Calculations on AlZn<sub>2</sub>CuTe<sub>4</sub> (I-42m) with derived from DFT (r2SCAN) yield a r²SCAN bandgap before the G₀W₀ correction of 1.72 eV.